First-principles data

compound	symmetry	method	remark	result
CuPS	Pnma, #62	HSE12s	doubtful	theoretical minimum vertical band gap 0.789 eV
C₁₄H₂₀BN	P2₁/m, #11	r2SCAN+rVV10	-	ΔE_hull 148 meV/atom; atomization energy per atom 4.71 eV atom⁻¹; crystal density 1.27 g/cm^3